First-principles data

hexagonal AlCuLu (10-10) (space group P-62m), 18.1 Å film by DFT (PBEsol) => surface energy 1.76 J/m²